Computed values

| Crystal | Symmetry | Functional | Result |
|---|---|---|---|
| orthorhombic calcium aluminum fluoride (Ca2AlF7) | Pnma, no. 62 | HSE06 | calculated least direct gap 9.60 eV |
| β-Al0.5In0.25Ga1.25O3–β-AlxIn1−xGaO3 (x = 0.75) heterointerface (substrate: β-Ga2O3(−201)) | - | a dielectric-dependent hybrid + spin-orbit coupling | electron barrier from the first layer into the second 0.241 eV; calculated first layer's gap 5.183 eV; calculated second layer's gap 5.527 eV |
| rhombohedral thallium manganese selenide (TlMnSe2) | R-3m, no. 166 | r2SCAN | resistivity times mean free path along worst axis 27.4 ×10⁻¹⁶ Ω m²; spin polarisation of current 84 % |
| monoclinic Br5PSr4 | C2/m, no. 12 | r²SCAN + spin-orbit coupling | r2SCAN gap with the coupling 2.32 eV |